DFT results

Q: What does PET-OMat-S (machine-learned potential) give for AgZn2AlTe4 [I-42m]?
A: The unit cell volume is 488.0 Å³ and the number of formula units Z is 2.

Task: estimate the LDA result for Ti2WAl [P4/mmm].
Answer: unit cell volume (4 atoms) 61.28 Å³ and volume per atom 15.32 Å³

Task: estimate the MS-B86bl result for SrCu [P6_3/mmc].
Answer: unit cell volume (8 atoms) 255.9 Å³

Q: What does GGA-PBEsol give for Ba2AlPbS6 [P4/mmm]?
A: The unit cell volume is 246.4 Å³, the number of atoms in the cell is 10 and the volume per atom is 24.64 Å³.